Simulation summary

When LaPt2Al (R-3m) is calculated with DFT-HSE06, the unit cell volume (hexagonal axes, Z = 3) is 250.0 Å³ and the volume per atom is 20.83 Å³. We ran r²SCAN+rVV10 on Ba2AuAs (Fm-3m) and found that its volume of the unit cell (16 atoms) is 496.5 Å³. We ran PET-OMAD-S (machine-learned potential) on Ca6As2Cl3Br3 (P-4m2) and found that its unit cell volume is 384.9 Å³ and its number of formula units Z is 1. We ran DFT-r2SCAN on ScCl2F (Immm) and found that its cell volume V (Z = 2) is 182.4 Å³ and its volume per atom is 22.80 Å³. When SnSrLi2Se4 (I-42m) is calculated with DFT-r2SCAN, the unit cell volume is 411.8 Å³ and the number of atoms in the cell is 16. We ran DFT-PBEsol on InSb2Ga6Al3P12 (C2) and found that its volume of the unit cell is 1038 Å³ and its number of formula units Z is 2. We ran DFT-r2SCAN on ZrNi (I4/mmm) and found that its volume of the conventional unit cell (Z = 16) is 520.0 Å³. We ran DFT-PBEsol on BiGdSr (I4/mmm) and found that its unit cell volume is 401.6 Å³ and its number of atoms in the cell is 12. When Bi2AlLiFr2 (Ibam) is calculated with r²SCAN+rVV10, the volume of the conventional unit cell (Z = 4) is 892.3 Å³ and the volume per atom is 37.18 Å³. We ran EAM (force field) on Cu2NiCo (Pmm2) and found that its cell volume V (Z = 2) is 91.38 Å³. We ran DFT-PBEsol on AgSr5 (P4/mmm) and found that its cell volume (6 atoms) is 260.0 Å³. When Au3CuCa4 (Pmm2) is calculated with DFT-r2SCAN, the volume of the conventional unit cell (8 atoms) is 199.2 Å³. We ran r²SCAN+U on CrCuO3 (C2/m) and found that its conventional cell volume is 196.8 Å³ and its number of atoms in the cell is 20. We ran DFT-HSE06 on digallium tritelluride (Ga2Te3) (Cc) and found that its unit cell volume (20 atoms) is 637.1 Å³. We ran DFT-HSE06 on HgRb2F4 (I4/mmm) and found that its unit cell volume (14 atoms) is 294.8 Å³. When BiAu2AgCa4 (R-3m) is calculated with vdW-DF-cx, the cell volume V (hexagonal axes, Z = 3) is 604.2 Å³ and the volume per atom is 25.18 Å³.